{"formula": "CuScSnS3", "sg": "Pnma", "xc": "r²SCAN", "calculated band gap [eV]": 1.7}